Formula  Symmetry  Theory  Remark  Result
rhombohedral ordered Sn0.5Ge0.5N  R-3m  r2SCAN  -  unit cell volume (hexagonal axes) 162.9 Å³; number of atoms in the cell 12
rhombohedral Mg2STe6Zn5  R3m  PET-OMat-S (machine-learned potential)  -  cell volume V (hexagonal axes, Z = 3) 1238 Å³
orthorhombic ordered ZnSn0.5Ge0.5As2  Ama2  SevenNet-0 (machine-learned potential)  -  unit cell volume 801.0 Å³; number of atoms in the cell 32
Bi2GeTe4  I-4m2  PET-MAD-S 1.6 (machine-learned potential)  -  cell volume 471.7 Å³; number of atoms in the cell 14
rhombohedral Ni2SbSn  R-3m  HSE06  doubtful: it relaxed to a cell whose proportions differ from the given one's by over 8%  volume of the conventional unit cell (hexagonal axes, 12 atoms) 207.5 Å³
tetragonal CN2Nb2Ti  I4/mmm  r2SCAN  -  unit cell volume 127.5 Å³; number of formula units Z 2
SnSiO4  Cmmm  r2SCAN  -  unit cell volume (12 atoms) 118.2 Å³
monoclinic AsIn4P3  Cm  PET-OMat-S (machine-learned potential)  -  cell volume 435.6 Å³; number of formula units Z 2
BiPTe2IBr  Pm  r2SCAN+D3(BJ)  -  volume of the conventional unit cell 200.1 Å³; number of atoms in the cell 6
MgCdSe2  P-4m2  r2SCAN  -  unit cell volume 109.8 Å³; number of atoms in the cell 4; volume per atom 27.44 Å³
hexagonal Br2ErH  P6_3/mmc  rVV10  -  unit-cell volume 176.5 Å³; number of atoms in the cell 8
tetragonal aluminum phosphide (AlP)  P4_2/mnm  PBEsol  -  volume of the unit cell (Z = 4) 171.5 Å³
tetragonal AgCsTe  P4/nmm  r2SCAN  -  unit-cell volume (6 atoms) 216.0 Å³
monoclinic Au2Ni4Sn7  C2/m  r2SCAN+rVV10  -  unit cell volume 494.5 Å³; number of formula units Z 2
spinel mercury chromium sulfide  -  r2SCAN  -  unit-cell volume 1091 Å³; number of formula units Z 8; volume per atom 19.49 Å³
orthorhombic As4In5P  Imm2  vdW-DF-cx  -  unit cell volume 566.8 Å³; number of formula units Z 2
Pb  Fm-3m  r2SCAN  -  cell volume (4 atoms) 124.7 Å³
orthorhombic oxalic acid (C2H2O4)  Pbca  r2SCAN+rVV10  -  conventional cell volume 288.0 Å³; number of atoms in the cell 32
rhombohedral C4Cr2Hf3N  R3m  MACE-MPA-0 (machine-learned potential)  -  unit cell volume (hexagonal axes, Z = 3) 324.3 Å³
hexagonal CaLiP  P6_3/mmc  r2SCAN+rVV10  -  conventional cell volume (Z = 2) 114.4 Å³; volume per atom 19.06 Å³
YNi4InAl2  C2/m  PET-OMat-S (machine-learned potential)  -  unit cell volume (Z = 2) 252.2 Å³; volume per atom 15.76 Å³
In5GaP4Sb2  P3m1  PET-MAD-S 1.6 (machine-learned potential)  -  cell volume V (12 atoms) 331.2 Å³
monoclinic Li5O5Sb  C2/m  HSE06  -  unit cell volume (22 atoms) 211.9 Å³
U4B3C5  Pmm2  SevenNet-0 (machine-learned potential)  -  cell volume V (Z = 1) 139.8 Å³
rhombohedral ordered Ba0.5Sr0.5F  R-3m  PET-MAD-S 1.6 (machine-learned potential)  -  unit-cell volume (hexagonal axes, 12 atoms) 340.8 Å³
CaAu3Sn3  P21/m  r2SCAN  -  unit cell volume 331.9 Å³; number of formula units Z 2
orthorhombic NiPdPtRu  Pmmm  PW91  -  unit cell volume (4 atoms) 55.91 Å³
monoclinic AlGa3N4  Cm  GFN1-xTB (tight binding)  -  volume of the unit cell 204.8 Å³; number of formula units Z 2
cubic O4Pb3Sr  Pm-3m  r2SCAN+rVV10  -  cell volume 137.4 Å³; number of formula units Z 1
SnSi2  I-4m2  r2SCAN  -  unit cell volume 295.4 Å³; number of formula units Z 4; volume per atom 24.62 Å³
tetragonal EuKLi2Te4  I4mm  r2SCAN+rVV10  -  conventional cell volume (Z = 2) 461.1 Å³
orthorhombic BiH3  Ama2  vdW-DF3-opt2  -  cell volume (Z = 4) 289.8 Å³